DFT results

barium gold nitride (Ba2AuN) (space group R-3m) / PBEsol / cell volume (hexagonal axes, Z = 3): 325.6 Å³ / volume per atom: 27.13 Å³